SCAN+rVV10 gives Fr$_2$CuAgTiS$_4$ (space group No. 21) a unit-cell volume (18 atoms) of 479.2 Å³.
r2SCAN+rVV10 gives Li$_2$CaO$_2$ (space group No. 194) a cell volume V of 118.9 Å³, a number of atoms in the cell of 10 and a volume per atom of 11.89 Å³.
r2SCAN meta-GGA gives BaTeO$_3$ (space group No. 161) a unit-cell volume (hexagonal axes, 30 atoms) of 533.7 Å³ and a volume per atom of 17.79 Å³.
DFT (PBEsol) predicts that Na$_3$Al$_2$V$_3$O$_{12}$ (space group No. 230) has a conventional cell volume of 1779 Å³, a number of formula units Z of 8 and a volume per atom of 11.12 Å³.